Calculated properties

| formula | space group | case | functional | remark | result | experimental value |
|---|---|---|---|---|---|---|
| BaGd2Si3O10 | P21/m | - | r2SCAN | - | nearest neighbours (Si–O) 1.61 Å; nearest neighbours (Gd–O) 2.24 Å; nearest neighbours (Ba–O) 2.69 Å | - |
| HgLi2AcBi2 | P-3m1 | - | SevenNet-0 (machine-learned potential) | - | energy of formation -0.58 eV/atom | - |
| Ta2Ru5SiB2 | P4/mbm | - | r2SCAN | - | permittivity at 633 nm (ε1) 22; permittivity at 633 nm (ε2) 23 | - |
| Fe2Ge3 | P-4c2 | - | HSE06+D3 | - | theoretical least direct gap 0.34 eV | - |
| Ti2Ag5 | I4/mmm | - | r2SCAN | - | elastic constant (C11) 177 GPa; elastic constant (C12) 57.6 GPa; elastic constant (C13) 96.4 GPa; elastic constant (C33) 139 GPa; elastic constant (C44) 55.2 GPa; elastic constant (C66) 23.2 GPa | - |
| P21/c PrCuS2(001) on P-3m1 SrZn2As2(0001) | - | - | r2SCAN+rVV10 | - | work of separation 0.57 J/m²; shortest distance across 2.35 Å; interface dipole 0.10 eV | - |
| a-Ta2O5–Al2O3–GeO2 (51.7 mol% Ta2O5, 20.7 mol% Al2O3, 27.6 mol% GeO2) | - | - | r2SCAN+rVV10 | a learned potential made the glass; this method failed its lab check; its conductivities tend to be low | Allen-Feldman thermal conductivity (600 K) 0.839 W/(m K) | - |
| BiScS3 | R3c | - | r2SCAN | - | mean phonon frequency (Bi) 72 cm-1; mean phonon frequency (Sc) 197 cm-1; mean phonon frequency (S) 212 cm-1 | - |
| Nb3AuN | R-3m | In dopant on an Au site (In_{Au}), 1 in 7 | TM | - | density of states within about 0.4 eV of the Fermi level 0.767 states/eV per atom | - |
| Pb3MgS4 | R-3m | - | PET-MAD-S 1.6 (machine-learned potential) | - | volume 24.4 Å³/atom | - |
| RbNpO2(CO3) | Pmn21 | - | r2SCAN+U | - | electrons per atom (filled shells, Rb 4p) 6.0; band centre from the valence band top (filled shells, Rb 4p) -10.14 eV; electrons per atom (filled shells, Np 6d) 1.5; band centre from the valence band top (filled shells, Np 6d) -4.29 eV; electrons per atom (filled shells, Np 5f) 3.9; band centre from the valence band top (filled shells, Np 5f) -1.22 eV | - |
| K2Ag2US4 | C2/m | - | r2SCAN | - | volume 24.2 Å³/atom | - |
| NaO2 | Pbca | - | r2SCAN | - | shear modulus 15.9 GPa; Young's modulus 41.7 GPa; Poisson ratio 0.31; density 2.39 g/cm³; hydrostatic bulk modulus 36.3 GPa; universal anisotropy index 0.77 | NaO2 (Fm-3m): density = 2.2 g/cm³ |
| ErNi5Si3 | Pnma | - | r2SCAN | - | resistivity times mean free path along worst axis 37.4 ×10⁻¹⁶ Ω m² | - |
| KNa2BO3 | Pmmn | Si on B's site | HSE06 | - | transition level above valence band (+1/0) 2.44 eV; transition level below conduction band (+1/0) 2.24 eV; transition level above valence band (0/-1) 3.93 eV; transition level below conduction band (0/-1) 0.75 eV | - |
| Sr2TiO(PO4)2 | Cc | - | r2SCAN shifted to the HSE06 gap | - | refractive index at long wavelengths 1.82; electronic permittivity 3.31; refractive index at 589 nm 1.85; birefringence at long wavelengths 0.094; birefringence at 589 nm 0.106; Abbe number 34 | - |